Within PBEsol, a neutral titanium-on-lithium antisite defect in LiTi3O6 (R3) (40-atom cell) is found to have a density of states within about 0.4 eV of the Fermi level of 0.457 states/eV per atom, a net spin moment of the cell of 0.000 μB and a largest spin moment on one atom of 0.000 μB.

Within r2SCAN, HfPdSn (P6_3mc) is found to have a formation energy of -0.67 eV/atom.

Within HSE06, NaInGeSe4 (I-4) is found to have a calculated band gap of 2.70 eV.

Within r2SCAN+rVV10 with HSE06 band edges, interstitial Cu in CuAlTe2 (I-42d) is found to have an emission width at 300 K (hole capture at charge 0) of 0.32 eV.

Hf3Pd (Cmcm) was studied in r2SCAN, where its unscreened plasma energy of free electrons equals 2.50 eV, its least unscreened plasma energy over polarisations equals 2.05 eV, its lowest plasmon equals 14.89 eV, its plasmonic quality −ε1/ε2 at 633 nm equals 0.03, its sunlight absorbed by an opaque piece equals 41 % and its daylight through a 10 nm film equals 19 %.

The (010) surface plane of Sc5Bi (Cmmm) (13.9 Å film) was studied in r2SCAN+SOC (remark: doubtful: it includes the strain energy of another functional's geometry), where its surface energy equals 1.50 J/m2.

Fluorine on the sulfur site in β-SnS (Cmcm) was studied in DD-RSH-CAM (remark: By its imaginary polar vibration the perfect crystal would distort at 0 K, and these numbers are for the undistorted form), where its transition level above valence band (+1/0) equals 0.42 eV and its transition level below conduction band (+1/0) equals 0.00 eV.

Al2TiCl8 (C2/c) was studied in HSE06, where its electronic permittivity equals 2.71, its refractive index equals 1.64, its birefringence equals 0.070, its reflectance below the gap equals 0.059 and its electronic polarisability equals 24.4 Å³ per formula unit.

Cu2GaAlSe4 (I-4) was studied in r2SCAN, where its volume equals 21.7 Å³/atom.

Within r2SCAN, Sc2HfGaC (P4/mmm) (remark: metallic, and in good metals electrons carry most of the heat) is found to have a bulk over shear modulus of 1.23, a longitudinal sound speed of 6.23 km/s, a transverse sound speed of 3.89 km/s, a mean sound speed of 4.28 km/s, a Debye temperature of 491 K and a minimum lattice thermal conductivity of 1.2 W/(m K).

Within HSE06, Pb3Ge2S3Se2 (R3m) (on the lattice of Pb3Sn2S3Se2) is found to have a mean distance to the nearest neighbour of 2.815 Å and a mean distance from the Ge site to its 6 nearest neighbours of 2.906 Å.

CaLa3Y3Se8 (R-3m) was studied in r2SCAN+rVV10, where its electrons per atom (filled shells, La 5d) equals 2.1, its electrons per atom (filled shells, La 4f) equals 0.2, its band centre from the Fermi level (filled shells, La 4f) equals -2.69 eV, its electrons per atom (filled shells, Y 4d) equals 2.0, its electrons per atom (filled shells, Se 4p) equals 4.7 and its band centre from the Fermi level (filled shells, Se 4p) equals -4.24 eV.

The (100) surface of CoAl2Si2 (C2/m) (ending in 2 Al over Si) was studied in r2SCAN, where its work function equals 4.45 eV.

K2Li2US4 (C2/m) was studied in r2SCAN, where its band centre from the valence band top (filled shells, S 3p) equals -2.93 eV.

The (101) surface of BaLaPd2O4 (P4/mmm) was studied in r2SCAN, where its surface energy equals 0.98 J/m2.

TaVCo2Sn2 (Pm) was studied in r2SCAN shifted to the HSE06 gap, where its refractive index at 589 nm (along b) equals 6.87, its refractive index at 589 nm (at 12° from c) equals 7.19 and its refractive index at 589 nm (at 31° from a) equals 7.23.

C5H10N2NiO8 (P-1) was studied in DD-RSH-CAM, where its calculated band gap equals 6.86 eV.

MgZnSn2As4 (I-4) was studied in HSE06 + SOC, where its undoped Seebeck coefficient (600 K) equals -551 μV/K and its undoped Seebeck coefficient (900 K) equals -354 μV/K.

Within r2SCAN+rVV10 with HSE06 band edges, lanthanum on the barium site in BaTb2S4 (Pnma) (in the growth that favours it most) is found to have a formation energy with Fermi level in mid gap of -0.93 eV.

Within r2SCAN, Sr4Pd3In (Pmm2) is found to have a states at the Fermi level per eV per atom of its element (Sr 4d) of 0.34, a states at the Fermi level per eV per atom of its element (Pd 4d) of 0.11, a states at the Fermi level per eV per atom of its element (In 5s) of 0.030 and a states at the Fermi level per eV per atom of its element (In 5p) of 0.75.

MgZnSe2 (Pmc2_1) was studied in r2SCAN+rVV10 and r2SCAN, where its largest longitudinal e equals 0.26 C/m², its largest longitudinal d equals 4.5 pC/N, its largest shear d equals 8.2 pC/N, its size of hydrostatic d equals 0.3 pC/N, its largest longitudinal g equals 60.9 mV m/N and its largest thickness coupling k2 equals 0.9 %.

Mg2LaHgP3 (P6_3/mmc) (+2.4% uniaxial strain along [11-20], other dimensions held) was studied in PBEsol (remark: doubtful: differences from other cells or methods may come from unequal k-meshes, smearings or other settings), where its lowest optical phonon at the zone centre (negative if imaginary) equals 19.73 cm⁻¹.

Within PET-OMAD-S (machine-learned potential), Ga3Al2N4P (R3m) (-1% biaxial strain in the (10-10) plane) is found to have a lowest optical phonon at the zone centre (negative if imaginary) of 69.22 cm⁻¹.

Within r2SCAN+D3(BJ), AgAuI4 (C2/m) is found to have a density of 5.927 g/cm³, a mean distance to the nearest neighbour of 2.697 Å, a lattice constant a of 8.407 Å, a lattice constant b of 7.656 Å, a lattice constant c of 8.140 Å and a β of the conventional cell of 119.7 °.